Task: estimate the HSE06 hybrid DFT result for the point defect Cl_O in hexagonal strontium aluminate in P63 (on the 6c site with fractional coordinates (0.21, 0.42, 0.82)).
Answer: (+1/-1) transition level above the valence band 4.81 eV and (+1/-1) transition level below the conduction band 1.02 eV

Q: What does r²SCAN+rVV10 with HSE06 band edges give for the point defect Cl_S in Rb6InP3S14 in C2/c (8f lattice site located at 0.07, 0.05, 0.35)?
A: The (+1/0) donor level above the valence band is 1.59 eV, the (+1/0) donor level below the conduction band is 1.47 eV, the (0/-1) acceptor level above the valence band is 1.72 eV and the (0/-1) acceptor level below the conduction band is 1.34 eV.

Task: estimate the r²SCAN with HSE06 band edges result for interstitial Si in orthorhombic Ba2SiO4 in Pnma.
Answer: (+4/+2) transition level above the valence band 3.12 eV, (+4/+2) transition level below the conduction band 3.30 eV, (+2/+1) double donor level above the valence band 3.65 eV and (+2/+1) double donor level below the conduction band 2.77 eV

Task: estimate the r²SCAN with HSE06 band edges result for the point defect Vac_U in Ba2CaUO6 in C2/m (remark: further charges may be stable).
Answer: (0/-2) transition level above the valence band 2.04 eV, (0/-2) transition level below the conduction band 2.08 eV, (-2/-4) transition level above the valence band 2.65 eV, (-2/-4) transition level below the conduction band 1.46 eV, (-4/-6) transition level above the valence band 2.92 eV and (-4/-6) transition level below the conduction band 1.19 eV

Q: What does DD-RSH-CAM give for Mn on Mg's site in Mg(NH3)2Cl2 in C2/m (remark: further charges may be stable; The perfect crystal gains by a distortion that a defect or a carrier set off in another calculation, so it is probably unstable at 0 K, and these numbers are for the undistorted form)?
A: The (+2/+1) double donor level above the valence band is 0.09 eV, the (+2/+1) double donor level below the conduction band is 8.58 eV, the (+1/0) donor level above the valence band is 2.12 eV and the (+1/0) donor level below the conduction band is 6.55 eV.

Task: estimate the HSE06 hybrid DFT result for a nearest-neighbor In_Hf–C_O pair in baddeleyite-type hafnium oxide (remark: the host may rearrange around C_O–In_Hf(+2)).
Answer: (+3/+2) triple donor level above the valence band 2.83 eV, (+3/+2) triple donor level below the conduction band 2.85 eV, (+2/0) transition level above the valence band 3.11 eV and (+2/0) transition level below the conduction band 2.57 eV

Q: What does HSE06 hybrid DFT give for the point defect Zr_Ti in ordered Zr0.5Ti0.5O2 in P2/c?
A: The (+2/0) transition level above the valence band is 0.63 eV and the (+2/0) transition level below the conduction band is 4.11 eV.

Q: What does r²SCAN with HSE06 band edges give for interstitial Mg in MgGa4O7 in C2/c (remark: further charges may be stable)?
A: The (+2/+1) double donor level above the valence band is 4.36 eV, the (+2/+1) double donor level below the conduction band is 0.15 eV, the (+1/0) donor level above the valence band is 4.47 eV and the (+1/0) donor level below the conduction band is 0.04 eV.

Q: What does HSE06 hybrid DFT give for Sn vacancy in SnSiSe3 in P21/c?
A: The (+2/0) transition level above the valence band is 0.06 eV, the (+2/0) transition level below the conduction band is 2.15 eV, the (0/-2) transition level above the valence band is 0.64 eV and the (0/-2) transition level below the conduction band is 1.57 eV.

Task: estimate the r²SCAN with HSE06 band edges result for the point defect Mg_La in LaCuOS (lanthanum copper oxysulfide) in P4/nmm.
Answer: (0/-1) acceptor level above the valence band 0.04 eV and (0/-1) acceptor level below the conduction band 2.85 eV

Task: estimate the DD-RSH-CAM result for the point defect K_Ba in BaTb2S4 in Pnma (remark: 4f levels left out).
Answer: (+1/-1) transition level above the valence band 0.64 eV and (+1/-1) transition level below the conduction band 2.40 eV

Task: estimate the HSE06 hybrid DFT result for the point defect N_O in orthorhombic perovskite barium titanate (4e Wyckoff site, (x, y, z) = (0.5, 0.24, 0.27)) (remark: By its imaginary polar vibration the perfect crystal would distort at 0 K, and these numbers are for the undistorted form).
Answer: (+3/+2) triple donor level above the valence band 1.67 eV and (+3/+2) triple donor level below the conduction band 2.25 eV

Task: estimate the r²SCAN with HSE06 band edges result for the point defect K_Ba in Ba2Sn in Pnma (on the 4c site with fractional coordinates (0.02, 0.25, 0.18)).
Answer: (0/-1) acceptor level above the valence band 0.01 eV and (0/-1) acceptor level below the conduction band 0.36 eV

Task: estimate the HSE06 hybrid DFT result for the point defect Vac_S in Na2Cu2ZrS4 in C2/m (4i site at (0.2, 0, 0.2)) (remark: further charges may be stable).
Answer: (+2/0) transition level above the valence band 0.67 eV and (+2/0) transition level below the conduction band 0.06 eV

Task: estimate the r²SCAN with HSE06 band edges result for the point defect Vac_Al in ZnAlPSe in R3m (remark: further charges may be stable).
Answer: (+3/+2) triple donor level above the valence band 0.48 eV, (+3/+2) triple donor level below the conduction band 2.43 eV, (+2/-1) transition level above the valence band 0.94 eV, (+2/-1) transition level below the conduction band 1.97 eV, (-2/-3) triple acceptor level above the valence band 2.00 eV and (-2/-3) triple acceptor level below the conduction band 0.91 eV

Q: What does HSE06 hybrid DFT give for the point defect Li_Sr in ordered Ba0.75Sr0.25O in Cmmm?
A: The (+1/-1) transition level above the valence band is 0.39 eV and the (+1/-1) transition level below the conduction band is 3.00 eV.

Q: What does HSE06 hybrid DFT give for the point defect N_O in P4ON6 in Pnnm?
A: The (0/-1) acceptor level above the valence band is 1.33 eV and the (0/-1) acceptor level below the conduction band is 4.69 eV.

Task: estimate the r²SCAN with HSE06 band edges result for the point defect Sm_Sr in SrAl4O7 (strontium dialuminate) in C2/c (remark: further charges may be stable; 4f levels left out).
Answer: (+1/0) donor level above the valence band 4.99 eV and (+1/0) donor level below the conduction band 0.56 eV

Q: What does r²SCAN+rVV10 with HSE06 band edges give for the point defect N_S in Ge2SiS4 in P21/c (4e Wyckoff site, (x, y, z) = (0.19, 0.62, 0.71))?
A: The (0/-1) acceptor level above the valence band is 0.90 eV and the (0/-1) acceptor level below the conduction band is 2.14 eV.

Q: What does HSE06 hybrid DFT give for Tb on Ba's site in Ba2ZnBi2 in Ibam (remark: 4f levels left out)?
A: The (+1/0) donor level above the valence band is 0.53 eV and the (+1/0) donor level below the conduction band is 0.02 eV.

Task: estimate the HSE06 hybrid DFT result for the point defect Vac_Ga in BaGa2Se4 in Cccm (remark: further charges may be stable).
Answer: (-1/-3) transition level above the valence band 2.04 eV and (-1/-3) transition level below the conduction band 0.77 eV

Q: What does r2SCAN meta-GGA give for a nearest-neighbor Vac_O–Vac_O pair in zircon-type ZrSiO4?
A: The (+4/+1) transition level above the valence band is 2.47 eV, the (+1/0) donor level above the valence band is 3.09 eV, the (0/-2) transition level above the valence band is 4.99 eV and the (-2/-3) triple acceptor level above the valence band is 5.29 eV.

Task: estimate the PBE0 result for a nearest-neighbor Vac_Zr–Vac_O pair in baddeleyite (zirconia) (remark: the host may rearrange around v_O–v_Zr(0)).
Answer: (0/-2) transition level above the valence band 2.04 eV

Task: estimate the r²SCAN with HSE06 band edges result for the point defect Vac_Sn in Ag2MgSnS4 in P-42m (remark: further charges may be stable).
Answer: (+2/+1) double donor level above the valence band 0.67 eV, (+2/+1) double donor level below the conduction band 0.92 eV, (+1/0) donor level above the valence band 0.91 eV, (+1/0) donor level below the conduction band 0.68 eV, (0/-2) transition level above the valence band 1.55 eV and (0/-2) transition level below the conduction band 0.05 eV

Q: What does HSE06 hybrid DFT give for the point defect Nd_Ca in Ca4AsPO in I4mm (site at 0 0 0.35, multiplicity 2, Wyckoff letter a) (remark: 4f levels left out)?
A: The (+1/0) donor level above the valence band is 1.97 eV and the (+1/0) donor level below the conduction band is 0.06 eV.

Task: estimate the HSE06 hybrid DFT result for Ni on Nb's site in NbO(AsO4) in P4/n (remark: further charges may be stable).
Answer: (+2/+1) double donor level above the valence band 0.72 eV, (+2/+1) double donor level below the conduction band 4.12 eV, (+1/-1) transition level above the valence band 1.66 eV, (+1/-1) transition level below the conduction band 3.17 eV, (-1/-3) transition level above the valence band 2.34 eV and (-1/-3) transition level below the conduction band 2.50 eV

Task: estimate the r²SCAN+rVV10 with HSE06 band edges result for the point defect Vac_Br in CuAlBr4 (copper(I) tetrabromoaluminate) in P-42c (remark: further charges may be stable).
Answer: (+1/-1) transition level above the valence band 1.86 eV and (+1/-1) transition level below the conduction band 2.12 eV

Task: estimate the r²SCAN with HSE06 band edges result for the point defect F_Se in RuPSe in P21/c.
Answer: (+1/0) donor level above the valence band 0.32 eV, (+1/0) donor level below the conduction band 0.50 eV, (0/-1) acceptor level above the valence band 0.67 eV and (0/-1) acceptor level below the conduction band 0.15 eV

Q: What does HSE06 hybrid DFT give for interstitial La in LaY3O6 in C2?
A: The (0/-1) acceptor level above the valence band is 4.92 eV, the (0/-1) acceptor level below the conduction band is 0.27 eV, the (-1/-2) double acceptor level above the valence band is 4.97 eV and the (-1/-2) double acceptor level below the conduction band is 0.22 eV.

Task: estimate the r²SCAN with HSE06 band edges result for the point defect Bi_Ba in monoclinic Ba2BiSbO6 (remark: further charges may be stable).
Answer: (+1/0) donor level above the valence band 2.04 eV and (+1/0) donor level below the conduction band 0.77 eV

Task: estimate the HSE06 hybrid DFT result for the point defect Mg_Tb in Rb2TbScTe4 in P2/m (remark: further charges may be stable; 4f levels left out).
Answer: (0/-1) acceptor level above the valence band 0.04 eV and (0/-1) acceptor level below the conduction band 1.68 eV

Task: estimate the DD-RSH-CAM result for the point defect H_i in Bi7Ta3O18 in P1.
Answer: (+1/-1) transition level above the valence band 3.40 eV and (+1/-1) transition level below the conduction band 0.81 eV